DFT results

CsAgZrS₃ in P2₁/m, monoclinic | r2SCAN + spin-orbit coupling | spin-orbit-induced spin splitting in the valence band 0.00 meV | linear spin-splitting coefficient for holes 0.00 eV Å | SOC-induced conduction-band spin splitting 0.00 meV | spin-splitting strength α in the conduction band 0.00 eV Å
YSiF₇ in P2₁/c, monoclinic | r2SCAN + spin-orbit coupling | spin-orbit-induced spin splitting in the valence band 0.00 meV | linear spin-splitting coefficient for holes 0.00 eV Å | SOC-induced conduction-band spin splitting 0.00 meV | spin-splitting strength α in the conduction band 0.00 eV Å
Cs₂ScInBr₆ in R3̄, rhombohedral | r2SCAN + spin-orbit coupling | spin-orbit-induced spin splitting in the valence band 0.00 meV | linear spin-splitting coefficient for holes 0.00 eV Å | SOC-induced conduction-band spin splitting 0.00 meV | spin-splitting strength α in the conduction band 0.00 eV Å
C8H10KNO6S in P-1 | r2SCAN + spin-orbit coupling | spin-orbit-induced spin splitting in the valence band 0.00 meV | linear spin-splitting coefficient for holes 0.00 eV Å | SOC-induced conduction-band spin splitting 0.00 meV | spin-splitting strength α in the conduction band 0.00 eV Å